Calculated properties

## GaP(110)/TaON(100) stack
r²SCAN+rVV10 results
separation work: 0.401 J m-2
shortest interfacial contact distance: 1.68 Å
potential step due to the interface dipole: -0.543 eV

## cubic SrZrO3(100)/Ag2SiS3(001) stack
r²SCAN+rVV10 results
separation work: 0.670 J m-2
shortest interfacial contact distance: 2.17 Å
potential step due to the interface dipole: -1.53 eV

## V(110)/Ti2N(101) (anti-rutile type) stack
r²SCAN+rVV10 results
ideal work of separation (W_sep): 3.99 J m-2
min(W_sep, 2γ_metal): 3.99 J m-2
contact angle: 69 deg
interfacial distance: 1.70 Å

## Ru7B3(0001)/Ag(111) stack
r²SCAN+rVV10 results
separation work: 3.09 J m-2
shortest interfacial contact distance: 2.64 Å
work function of Ru7B3 minus that of Ag: 0.22 eV

## TaAs2(20-1)/KCuO2(010) stack
r²SCAN+rVV10 results
remark: this method failed a lab check: work of separation
separation work: 0.29 J m-2

## ZnGeP2(110)/CuGaS2(110) stack
r²SCAN+rVV10 results
separation work: 1.71 J m-2
shortest interfacial contact distance: 2.22 Å
potential step due to the interface dipole: -0.0209 eV

## Co3O4(111)/Al4C3(0001) stack
r²SCAN+rVV10 results
separation work: 1.63 J m-2
shortest interfacial contact distance: 1.79 Å
potential step due to the interface dipole: 0.0405 eV

## AlSb(110)/cubic GeTe(100) stack
r²SCAN+rVV10 results
separation work: 0.662 J m-2
shortest interfacial contact distance: 2.69 Å
potential step due to the interface dipole: 0.328 eV